First-principles data

When rhombohedral bismuth(III) telluride in R-3m is calculated with HSE06+D3(BJ), the lowest optical phonon at the zone centre (negative if imaginary) is 44.06 cm⁻¹.
When Ca2YSbO6 in Pc is calculated with r2SCAN meta-GGA (remark: signs depend on the cell's orientation), the electrons' part of the Pockels coefficient (r23) is -0.34 pm/V, the electrons' part of the Pockels coefficient (r11) is -0.35 pm/V, the electrons' part of the Pockels coefficient (r13) is 0.25 pm/V, the electrons' part of the Pockels coefficient (r21) is 0.19 pm/V, the electrons' part of the Pockels coefficient (r42) is -0.35 pm/V and the electrons' part of the Pockels coefficient (r31) is 0.15 pm/V.